| Crystal | Symmetry | Method | Log moment slope with log volume | Hydrostatic bulk modulus [GPa] |
|---|---|---|---|---|
| O6RuSr2Zn | C2/m | r2SCAN meta-GGA | 0.06 | 149 |